Simulation summary

AgP15 (space group P-1, #2), substitutional C on the P site, 2i site, fractional coordinates 0.12, 0.65, 0.64, growth regime where this defect forms most readily | r2SCAN+rVV10 with HSE06 band edges | formation energy with Fermi level at valence band top (charge +1) 2.73 eV | formation energy with Fermi level at valence band top (charge 0) 2.25 eV | formation energy with Fermi level at valence band top (charge -1) 2.86 eV
Br15CPa6 (space group Im-3m, #229) | r2SCAN+rVV10 | energy above hull 83 meV/atom | cohesive energy 4.70 eV/atom | density 6.41 g/cm³
ordered Hf0.25Zr0.75Ru (space group Pmmm, #47) | DFT (r2SCAN) | volume 17.2 Å³ per atom
Pd3S (space group Cmcm) | r2SCAN+rVV10 | volume 15.5 Å³ per atom